DFT results

r2SCAN with HSE06 band edges run on LuSeO3F (P21/m, No. 11), chlorine dopant on an oxygen site, site 2e at 0.08 0.25 0.47 finished: emission width at 300 K (electron capture at charge +1) = 0.81 eV
r2SCAN+rVV10 run on ordered CdTe0.8Se0.2 (P3m1, No. 156) finished: mean Bader basin volume (Cd) = 24.0 Å³, mean Bader basin volume (Te) = 43.9 Å³, mean Bader basin volume (Se) = 37.2 Å³
r2SCAN run on Ga3Au2Sc3 (Cmcm, No. 63) finished: resistivity times mean free path along worst axis = 31.4 ×10⁻¹⁶ Ω m²
r2SCAN + spin-orbit coupling run on Rh5Ni2Fe (I4/mmm, No. 139) finished: orbital moments (spins along c, Ni) = 0.062 μB, orbital moments (spins along a, Ni) = 0.054 μB
r2SCAN+rVV10 run on Bi2In6Pt (P-62m, No. 189) finished: states at Fermi level with spin-orbit coupling = 0.38 per eV per atom
HSE06 run on PbGe4SiN8 (I-4, No. 82), -0.8% uniaxial strain along [001] finished: mean transverse strain = 0.292 %
r2SCAN run on Ta3S4 (C2/m, No. 12) finished: elastic constant (C11) = 200 GPa, elastic constant (C12) = 73.3 GPa, elastic constant (C13) = 87.3 GPa, elastic constant (C22) = 194 GPa, elastic constant (C23) = 85.6 GPa, elastic constant (C33) = 241 GPa
PET-OMat-S (machine-learned potential) run on CoZr2Ge (P21/m, No. 11), -0.5% biaxial strain in the (010) plane finished: energy relative to the unstrained cell = 0.366 meV/atom, mean in-plane stress, positive in tension = -0.683 GPa
r2SCAN+rVV10 run on In2GeSe4 (I222, No. 23) finished: density = 5.06 g/cm³, energy above competing phases = 126 meV/atom, cohesive energy = 3.32 eV/atom
r2SCAN run on PtNi6Co (P-6m2, No. 187) finished: nearest neighbours (Ni–Ni) = 2.45 Å, nearest neighbours (Co–Ni) = 2.51 Å, nearest neighbours (Ni–Pt) = 2.52 Å
r2SCAN run on IrBiO4 (C2/c, No. 15) finished: largest atomic moment = 0.53 μB, magnetisation = 0.00 T, size of the spin polarisation at Fermi level = 0.00 %, lead of parallel spins over the best other order = -10 meV per magnetic atom
r2SCAN+rVV10 shifted to the HSE06 gap run on C8H6F3N5O2 (P-1, No. 2) finished: refractive index at long wavelengths = 1.70, electronic permittivity = 2.90, refractive index at 589 nm = 1.74, birefringence at long wavelengths = 0.445, birefringence at 589 nm = 0.499, Abbe number = 24
r2SCAN run on Ca6N3ClF2 (P-3m1, No. 164) finished: volume = 16.5 Å³/atom
r2SCAN run on Al5Cu2Mn9 (P4mm, No. 99) finished: largest atomic moment = 3.70 μB, magnetisation = 0.00 T, size of the spin polarisation at Fermi level = 0.00 %
r2SCAN+rVV10 with HSE06 band edges run on ZnSiAs2(100)/ZnGeP2(100) heterointerface, coincidence cell 3 (remark: not checked against measurements) finished: valence offset (film less substrate) = 0.27 eV, conduction offset (film less substrate) = 0.09 eV
a dielectric-dependent hybrid + spin-orbit coupling run on interface of SrTi0.5Zr0.5O3 with SrHfO3, strained to SrTi0.5Zr0.5O3 (001) (remark: this method failed a lab check: barrier for electrons) finished: electron barrier from the first layer into the second = 1.442 eV